* Sc$_3$NiGa$_3$Ge$_2$(10$\bar{1}$0) surface (space group P$\bar{6}$2m), 5.7 Å thick layer: PBEsol+DMFT electronic heat capacity coefficient γ 7.047 mJ/(mol K²)